r2SCAN+rVV10 gives In(101) on Ta2O5(111) (B-type pentoxide structure) a metal–substrate distance of 1.99 Å.
r2SCAN+rVV10 predicts that W (110)/Y2O3 (110) (bixbyite structure) has a metal–substrate distance of 2.29 Å.
r2SCAN+rVV10 predicts that Mg (0001)/AlN (10−10) (wurtzite structure) has a metal–substrate distance of 2.34 Å.
r2SCAN+rVV10 predicts that La (111)/YF3 (001) (β-YF3 structure) has a metal–substrate distance of 1.99 Å.
r2SCAN+rVV10 predicts that Cr (110)/SiO2 (001) (α-cristobalite structure) has a metal–substrate distance of 1.37 Å.
r2SCAN+rVV10 gives Cu(001) on YTaO4(−111) (M′-fergusonite structure) a metal–substrate distance of 1.66 Å.
r2SCAN+rVV10 gives Pt (111)/TiO2 (110) (brookite structure) a metal–substrate distance of 2.09 Å.
r2SCAN+rVV10 predicts that Cd (0001)/AlN (10−10) (wurtzite structure) has a metal–substrate distance of 2.51 Å.
r2SCAN+rVV10 predicts that Tl(0001) on Ga2O3(0001) (corundum structure) has a metal–substrate distance of 2.21 Å.
r2SCAN+rVV10 gives monolayer GeS/TaN (100) (remark: the sheet didn't stay whole) an interlayer spacing at the contact of 2.65 Å, a contact work function of 3.135 eV and a change in E_vac after adding the 2D layer of 0.810 eV.
r2SCAN+rVV10 gives Ru(0001) on SrO(110) (rock salt structure) a metal–substrate distance of 2.31 Å.
r2SCAN+rVV10 gives Pd (111)/Al-terminated LiAlO2 (101) (γ-LiAlO2 structure) a metal–substrate distance of 1.74 Å.
r2SCAN+rVV10 predicts that In (101)/BaF2 (111) (fluorite structure) has a metal–substrate distance of 2.77 Å.
r2SCAN+rVV10 predicts that Ir (001)/Ca-terminated CaZrO3 (010) (orthorhombic perovskite structure) has a metal–substrate distance of 2.20 Å.
r2SCAN+rVV10 gives Zn (0001)/SiC (110) (zinc blende structure) a metal–substrate distance of 2.25 Å.
r2SCAN+rVV10 gives RuAl (110)/V-terminated V2AlC (0001) (211 MAX structure) a metal–substrate distance of 2.24 Å.